Computed values

| crystal | space group | theory | calculated VBM–CBM gap [eV] |
|---|---|---|---|
| LiPtRhO4 | #11 | evGW0 | 2.1 |